First-principles data

Task: estimate the r2SCAN result for Co4IrGa5 in P4/mmm.
Answer: reflectance (450 nm) 43 %, reflectance (550 nm) 48 %, reflectance (633 nm) 48 % and reflectance (650 nm) 49 %

Task: estimate the r²SCAN+rVV10 result for iridium (001) on top of yttrium orthoaluminate (100) (remark: this method failed a lab check: a work of adhesion's change between two substrates).
Answer: work of separation 1.66 J/m², work of adhesion (at most twice the metal's surface energy) 1.66 J/m² and contact angle 122 degrees